First-principles data

- Ba2Zn4AlGe3 (space group P-4m2): DFT-r2SCAN modulus of elasticity in shear 34.5 GPa, Young's modulus 86.9 GPa, Poisson coefficient 0.26, crystal density 6.00 g/cm³, bulk modulus B 59.7 GPa, universal anisotropy index A^U 0.11